DFT results

compound & space group & functional & unit cell volume (Z = 2) [Å³] \\
\hline
tetragonal MgTa$_6$Se$_3$ & I4/mmm, No. 139 & r2SCAN+rVV10 & 386.2 \\